1. InAl<sub>2</sub>P<sub>3</sub> in Imm2: LDA unit cell volume 257.1 Å³, number of formula units Z 2